First-principles data

Calculations on rhombohedral SrCaIrZn in R3m with r2SCAN+rVV10 yield an average Sr Bader charge of 1.14 e, an average Ca Bader charge of 1.00 e, an average Ir Bader charge of -1.96 e and an average Zn Bader charge of -0.17 e.

Calculations on monoclinic La₄BiAsSe₂ in P2/m with r2SCAN+rVV10 yield an average La Bader charge of 1.58 e, an average Bi Bader charge of -1.59 e, an average As Bader charge of -1.80 e and an average Se Bader charge of -1.47 e.

Calculations on KBiO3 in Pn-3 with r²SCAN yield an average K Bader charge of 0.87 e, an average Bi Bader charge of 2.58 e and an average O Bader charge of -1.15 e.

Calculations on La8CoSn2 in C2/m with r²SCAN yield an average La Bader charge of 0.69 e, an average Co Bader charge of -1.75 e and an average Sn Bader charge of -1.89 e.

With r2SCAN+rVV10, we obtain for orthorhombic Ba₂Rh₃Bi₄ in Fmmm an average Ba Bader charge of 1.25 e, an average Rh Bader charge of -0.61 e and an average Bi Bader charge of -0.17 e.

With r²SCAN, we obtain for VMoPd3 in C2/m an average V Bader charge of 1.12 e, an average Mo Bader charge of 0.58 e and an average Pd Bader charge of -0.57 e.

With r2SCAN+rVV10, we obtain for monoclinic SrAuCrTe₃ in P2₁/m an average Sr Bader charge of 1.47 e, an average Au Bader charge of -0.36 e, an average Cr Bader charge of 1.05 e and an average Te Bader charge of -0.72 e.

With r²SCAN, we obtain for tetragonal CeThN₂Te in I4mm an average Ce Bader charge of 1.99 e, an average Th Bader charge of 2.35 e, an average N Bader charge of -1.58 e and an average Te Bader charge of -1.19 e.

Calculations on kyanite-type Al2GeO5 in P-1 with r²SCAN yield an average Al Bader charge of 2.60 e, an average Ge Bader charge of 2.51 e and an average O Bader charge of -1.54 e.

With r²SCAN, we obtain for tetragonal Cs₃SiF₇ in P4/mbm an average Cs Bader charge of 0.93 e, an average Si Bader charge of 3.41 e and an average F Bader charge of -0.88 e.

With r²SCAN, we obtain for tetragonal Ti₂Mn₂CoRhGe₂ in P4̄m2 an average Ti Bader charge of 1.33 e, an average Mn Bader charge of -0.15 e, an average Co Bader charge of -0.66 e, an average Rh Bader charge of -1.10 e and an average Ge Bader charge of -0.30 e.

With r²SCAN, we obtain for orthorhombic Fe₅Ir₃ in Cmmm an average Fe Bader charge of 0.59 e and an average Ir Bader charge of -0.98 e.